{"compound": "hafnium manganese germanide HfMnGe", "space_group": "#189", "method": "r2SCAN", "unit cell volume [Å³]": 149.1, "number of formula units Z": 3}